First-principles data

ilmenite-type LN in R-3, #148, gap: HSE06, wavelength: 589, thickness: 500 by r2SCAN with independent particles and HSE06's gap → spread of the onset of absorption between polarisations 0.12 eV, absorption coefficient at 589 nm 0.00 per μm, limiting solar efficiency of a film 500 nm thick 0.0 %, electronic permittivity by independent particles 4.24, Abbe number 31.9; vs measured: LiNbO3 (R3c): electronic permittivity = 4.5 (single crystal, at 1060 nm, square of refractive index at 1.06 um)